Calculated properties

Task: estimate the PET-OMAD-S+D3(BJ) (machine-learned potential) result for SiS2-type beryllium iodide.
Answer: unit-cell volume 359.5 Å³ and number of atoms in the cell 12

Task: estimate the DFT (PBE) result for Bi4Sn3GeO14 [R-3m, no. 166].
Answer: unit cell volume (hexagonal axes) 902.3 Å³, number of formula units Z 3 and volume per atom 13.67 Å³

Q: What does rev-vdW-DF2 give for In3GaTeSe3 [Pm]?
A: The unit cell volume (16 atoms) is 484.6 Å³.

Task: estimate the DFT (LDA) result for CsRbSnBr6 [F-43m, no. 216].
Answer: unit cell volume (Z = 4) 1143 Å³

Q: What does PET-OMat-S (machine-learned potential) give for LiTaIrAl [F-43m]?
A: The unit-cell volume (16 atoms) is 233.7 Å³.

Task: estimate the DFT (r2SCAN) result for Ba2SrMoO6 [I4/m].
Answer: cell volume 314.6 Å³ and number of formula units Z 2

Task: estimate the r2SCAN+rVV10 result for CsTi3Bi5 [P6/mmm, no. 191].
Answer: cell volume V 272.1 Å³ and number of atoms in the cell 9

Q: What does PET-OMAD-S+D3(BJ) (machine-learned potential) give for In4Te2SeS [Cm, no. 8]?
A: The cell volume V is 470.4 Å³ and the number of formula units Z is 2.

Task: estimate the PET-OMat-S (machine-learned potential) result for Cu2HgSnS2Te2 [C2].
Answer: volume of the conventional unit cell (Z = 2) 418.8 Å³

Task: estimate the DFT (r2SCAN) result for LaNi2H6 [P6/mmm, no. 191].
Answer: cell volume V 75.24 Å³ and number of formula units Z 1

Task: estimate the SevenNet-0 (machine-learned potential) result for Cu3Ga2AlO6 [C2/m, no. 12].
Answer: cell volume V 263.3 Å³, number of atoms in the cell 24 and volume per atom 10.97 Å³

Task: estimate the DFT (PBEsol) result for TiTa2 [P-3m1, no. 164].
Answer: unit cell volume (3 atoms) 51.78 Å³ and volume per atom 17.26 Å³

Q: What does PET-MAD-S 1.6 (machine-learned potential) give for GeHf2N4 [I-42d, no. 122]?
A: The volume of the unit cell is 351.6 Å³, the number of atoms in the cell is 28 and the volume per atom is 12.56 Å³.

Q: What does DFT (r2SCAN) give for Tl2BaSnTe4 [I-42m, no. 121]?
A: The unit cell volume (Z = 2) is 584.5 Å³.

Q: What does DFT (PBE) give for m-hafnium oxide?
A: The unit cell volume is 141.4 Å³ and the number of formula units Z is 4.

Q: What does hybrid DFT (HSE06) give for Ti4Mn2Rh4Au2Al3Ga [Fmm2, no. 42]?
A: The unit-cell volume (64 atoms) is 901.0 Å³.